Simulation summary

compound	space group	method	result
orthorhombic Ni10 Sr1 Zr1	Pmmm	r2SCAN	resistivity × MFP, worst axis 17.0 ×10⁻¹⁶ Ω m²; current spin polarization 7 %
tetragonal Mo1 Pd2 Rh1	P4mm	r2SCAN	resistivity × MFP, worst axis 12.9 ×10⁻¹⁶ Ω m²